At the DFT (LDA) level, cotunnite (PbCl2) in Pnma shows a unit cell volume of 289.8 Å³ and a number of atoms in the cell of 12. According to DFT (r2SCAN), antiperovskite Ni3ZnC has a unit cell volume of 52.00 Å³, a number of formula units Z of 1 and a volume per atom of 10.40 Å³. According to DFT-PBEsol, Mo3WCo2Ni8Cu2 in I4/mmm has a unit cell volume (32 atoms) of 373.9 Å³. According to r2SCAN+rVV10, Rb2Cd2AsI3 in P-4m2 has a unit cell volume of 301.4 Å³, a number of formula units Z of 1 and a volume per atom of 37.68 Å³. According to rev-vdW-DF2, Zr2TiVTe8 in C2/m has a unit cell volume (24 atoms) of 663.1 Å³. According to hybrid DFT (HSE06), KGeF2Cl in P21/m has a unit cell volume of 237.9 Å³ and a number of formula units Z of 2. According to vdW-DF2, TiW2TaSi4 in Pmm2 has a unit cell volume of 130.4 Å³ and a number of formula units Z of 1. At the MACE-MPA-0 (machine-learned potential) level, Cr3Mo3CN5 in P3m1 shows a unit cell volume of 115.0 Å³ and a number of formula units Z of 1.